r2SCAN+rVV10 run on PrRhTe in F-43m finished: volume of the unit cell = 295.1 Å³, number of formula units Z = 4
r2SCANh run on LiMnO2 in I41/a finished: cell volume (Z = 8) = 289.6 Å³
r²SCAN run on RbSmSe2 in R-3m finished: cell volume (hexagonal axes) = 391.0 Å³, number of formula units Z = 3
HSE run on PdCuSbO in P4/nmm finished: cell volume V (Z = 2) = 146.1 Å³